Calculated properties

Compound, Space group, System, Functional, Remark, Result
C3A, I4/mmm, -, MACE-MPA-0 (machine-learned potential), without LO-TO splitting, highest zone-center phonon 763 cm⁻¹
Au4SnP10, R3m, holes, HSE06 + spin-orbit coupling, -, Seebeck coefficient at 900 K (doping 1e+18 per cm³) -13 μV/K; Seebeck coefficient at 900 K (doping 1e+19 per cm³) -6 μV/K; Seebeck coefficient at 900 K (doping 1e+20 per cm³) 43 μV/K; Seebeck coefficient at 900 K (doping 1e+21 per cm³) 62 μV/K
NiInPaS3, Cmcm, -, r2SCAN + spin-orbit coupling, -, valence spin splitting 0.00 meV; valence spin splitting coefficient α 0.00 eV Å; conduction spin splitting 0.00 meV; conduction spin splitting coefficient α 0.00 eV Å
RbO(001)/AgAlSe₂(101), -, -, r2SCAN+rVV10 with HSE06 band edges, -, valence offset (film less substrate) 1.22 eV; conduction offset (film less substrate) 2.41 eV
Ba₃SnO(110)/MgSc₂S₄(110) interface, -, -, r2SCAN+rVV10, this method failed a lab check: work of separation, work of separation 1.18 J/m²
Ba2ZnTaO6, Fm-3m, -, r2SCAN, -, magnetic moment 0.10 μB per atom
ScPtCu, Cmcm, -, PET-OMat-S (machine-learned potential), -, formation energy -0.82 eV per atom
Au2LiZn4, R-3m, -, PBEsol, -, density of states within about 0.2 eV of the Fermi level 0.280 states/eV per atom; shear modulus (Hill average) 18.22 GPa; Young's modulus (Hill average) 51.40 GPa; elastic constant C11 144.6 GPa; elastic constant C12 94.63 GPa; elastic constant C13 64.25 GPa
La₅Ru, C2/m, -, r2SCAN, -, bulk modulus 24 GPa
Cu₂FeSiSe₄, I4̄2m, -, r2SCAN, -, magnetic moment 0.00 μB per atom
Cu₅Al₂, R3̄m, "(101̄1) slab, 11.5-Å-thick slab", r2SCAN+rVV10, doubtful: a label or description may not fit the structure that was computed, density of states within about 0.2 eV of the Fermi level 0.312 states/eV per atom
PtSSe, P3̄m1, "2D sheet, 1 layer thick", BEEF-vdW, -, cleavage energy 0.21 J/m²
Ni4Pd5, Immm, -, r2SCAN, -, resistivity times mean free path along worst axis 12.5 ×10⁻¹⁶ Ω m²; spin polarisation of current 53 %
CaZnSi, P6₃/mmc, -, r2SCAN + spin-orbit coupling, "The undoped crystal's own electrons and holes change the coefficient by 10 μV/K or more up to 10²⁰ per cm³ at 300 K, up to 10²⁰ at 600 K and up to 10²⁰ at 900 K, and the second set's often at heavier doping and lower temperature too. Those values, of which some even have their sign reversed, hang on the overlap, and on giving electrons and holes the same relaxation time. r2SCAN can close a real gap. HSE06 gives these bands no gap", "undoped conductivity over relaxation time (a, 300 K) 57 ×10¹⁸ per Ω m s; undoped conductivity over relaxation time (a, 600 K) 64 ×10¹⁸ per Ω m s; undoped conductivity over relaxation time (a, 900 K) 74 ×10¹⁸ per Ω m s; undoped conductivity over relaxation time (c, 300 K) 31 ×10¹⁸ per Ω m s; undoped conductivity over relaxation time (c, 600 K) 33 ×10¹⁸ per Ω m s; undoped conductivity over relaxation time (c, 900 K) 35 ×10¹⁸ per Ω m s"
CoPt₂Zn, P4mm, fixed CoNi₂Zn cell, r2SCAN, -, density of states within about 0.2 eV of the Fermi level 0.458 states/eV per atom; mean Fermi velocity 6.112 10⁵ m/s; spin polarisation near the Fermi level -33.91 %; largest spin moment on one atom 1.611 μB
Ca₃Au₂Ge₃, Cmcm, -, r2SCAN, -, nearest neighbours (Ge–Ge) 2.51 Å; nearest neighbours (Au–Ge) 2.60 Å; nearest neighbours (Ca–Ge) 3.10 Å
F-43m InAs(110) on P-4m2 AlInAs2(100) [zincblende (110)], -, -, r2SCAN+rVV10 with dielectric-dependent hybrid r2SCAN band edges, not checked against measurements, valence offset (film less substrate) 0.27 eV; conduction offset (film less substrate) -1.03 eV
pyrochlore Lu₂V₂O₇, -, -, r2SCAN+U, -, energy above hull 35 meV/atom; density 7.71 g/cm³
Ga₆AlP₃As₄, Imm2, -, HSE06, -, calculated widest gap near the Fermi level 2.011 eV; calculated gap between filled and empty levels 2.011 eV
"a-Si-N (11 at.% N, balance Si, 2.512 g/cc)", -, -, r2SCAN+rVV10, a learned potential made the glass; this method failed its lab check; its conductivities tend to be low, Allen-Feldman thermal conductivity at 300 K 0.789 W/(m K); thermal diffusivity at 300 K 0.437 mm²/s
Gd3Y13O24, P1, -, r2SCAN and HSE06, -, strongest infrared line 356 cm-1; strongest infrared line's intensity 3850 km/mol; total infrared intensity 33544 km/mol; highest polar longitudinal frequency 623 cm-1
CsLi₂BS₃, Pnma, -, r2SCAN + spin-orbit coupling, -, valence spin splitting 0.00 meV; valence spin splitting coefficient α 0.00 eV Å; conduction spin splitting 0.00 meV; conduction spin splitting coefficient α 0.00 eV Å
Ba₃Ac₂UAs₆, C2/m, -, r2SCAN+rVV10, -, distance to the next valence band 0.07 eV
Tl₂Au₂P₂Se₆, C2/m, "(100) slab, outermost layer Tl, subsurface Se and 2 Se, from the bulk band edges", HSE06, -, surface ionization energy 5.19 eV
Ti3Se4, P63/m, -, r2SCAN, -, bulk modulus 56 GPa
NiScRhO₅, P2₁/c, -, r2SCAN+U, -, density 5.69 g/cm³; energy above competing phases 105 meV/atom; states at Fermi level 0.28 per eV per atom
CoRh₂Pt, P4/mmm, -, r2SCAN, -, interband ε2 (0.5 eV) 88; interband ε2 (0.75 eV) 81; interband ε2 (1 eV) 74; interband ε2 (1.25 eV) 56; interband ε2 (1.5 eV) 44; interband ε2 (2 eV) 29
MgZn₃S₂Te₂, C2, +1.6% [100] uniaxial strain, PBEsol, without LO-TO splitting, highest zone-center phonon 348 cm⁻¹
PdPt2As, Cmcm, -, r2SCAN, -, "electrons per atom (filled shells, Pd 4d) 9.3; band centre from the Fermi level (filled shells, Pd 4d) -2.65 eV; electrons per atom (filled shells, Pt 5d) 8.9; band centre from the Fermi level (filled shells, Pt 5d) -3.51 eV; electrons per atom (filled shells, As 4s) 1.6; band centre from the Fermi level (filled shells, As 4s) -12.57 eV"
CaZn3Al, I4mm, at 2 GPa, HSE06, -, calculated band gap 0.00 eV
ordered In₀.₅Al₀.₅N, Pna2₁, "Al_In–In_Al double antisite, charge: 0", r2SCAN, -, energy to exchange two nearby atoms 0.68 eV
Cu2MgSnTe4, I-42m, at 300 K, r2SCAN+rVV10, -, lattice thermal conductivity within one 100 nm grain (a) 3.2 W/(m K); lattice thermal conductivity within one 100 nm grain (b) 3.2 W/(m K); lattice thermal conductivity within one 100 nm grain (c) 2.2 W/(m K)